Computed values

Crystal, Symmetry, Theory, Maximum phonon frequency ω_max at the Gamma point (no NAC) [1/cm], Wavenumber of the softest optical phonon [1/cm], RMS phonon frequency [1/cm]
Hf₂Ni₃As₃, "Pnma, #62", r²SCAN, 305, 51, 182.5